DFT-HSE06 run on ZnV3O8 in Iba2, (110) face, terminated by O over O and 2 O, from the bulk band edges finished: surface electron affinity (EA) = 4.42 eV
r2SCAN+U+rVV10 run on Cs2Cu3PaCl12 in R-3m finished: spin polarization at E_F = -49 %
DFT-r2SCAN run on Ag2AuGe2Si3P6 in I-42m, (211) face (remark: may be polar) finished: surface energy γ = 1.01 J m⁻²
DFT-PBEsol run on YZrRu2 in P4/mmm, (210) face finished: surface energy γ = 2.21 J m⁻²
DFT-HSE06 run on Y4IrTe3 in Cmmm, Lu-for-Y substitution (LuY) (next to 2 Ir and 4 Te), sublattice concentration 1/16 (remark: doubtful: the cells may differ in a second way, such as a distortion that only some of them made, so their differences needn't come from the stated change) finished: ΔE_sub = 0.10 eV
DFT-r2SCAN run on Sr2ZnGe2O7 melilite finished: net spin moment = 0.00 μB per atom
DFT-r2SCAN run on Y4Ru3Pt in P4/mmm, recoil-free γ-ray resonance absorption by ruthenium-99 finished: mean IS (vs. metallic Ru) = -0.22 mm/s
DFT-r2SCAN run on FeB2O4 in C2/c (remark: not the ground state) finished: cell volume per atom = 7.9 Å³/atom
r2SCAN+U run on CsVF4 in P2/c finished: root-mean-square displacement of cesium atoms along a at 298 K = 0.123 angstrom, rms vibrational amplitude of Cs in the b direction at 298 K = 0.158 angstrom, Cs c-axis RMS displacement at 298 K = 0.122 angstrom, root-mean-square displacement of vanadium atoms along a at 298 K = 0.077 angstrom, rms vibrational amplitude of V in the b direction at 298 K = 0.091 angstrom, V c-axis RMS displacement at 298 K = 0.077 angstrom
r2SCAN+rVV10 run on C20H20MnN6O10 in P-1 finished: average manganese spin moment with its induced spin polarisation included = 5 Bohr magnetons
DFT-r2SCAN run on LaIr2Sn2 in P4/nmm finished: ε_1 at 633 nm = 1.7, imaginary part of the dielectric function at 633 nm = 16
DFT-r2SCAN run on YMgCo2Ni2 in Imm2, (121) face finished: surface energy γ = 1.74 J m⁻²
DFT-r2SCAN run on Nd4Si3S12 in R3c, at T = 600 K finished: κ_lat = 0.44 W/mK, lattice thermal conductivity without isotope scattering = 0.44 W/mK, lattice thermal conductivity κ_L for 100 nm grains = 0.43 W/mK, phonon thermal diffusivity = 0.24 mm²/s, isochoric heat capacity per unit volume = 1.79 MJ/(m³ K), heat-capacity-weighted anharmonic phonon linewidth as a percentage of frequency = 7.5
DFT-r2SCAN run on B3Sb2As in P3m1 finished: conduction-band effective mass = 0.30 mₑ
DFT-HSE06 run on SrAcGaS4 in P2_1/m finished: computed bandgap energy = 2.69 eV
r2SCAN+rVV10 run on La4SnBiN in Cmcm finished: average Bader volume per La atom = 25.5 Å^3, average Bader volume per Sn atom = 46.7 Å^3, average Bader volume per Bi atom = 47.3 Å^3, average Bader volume per N atom = 15.4 Å^3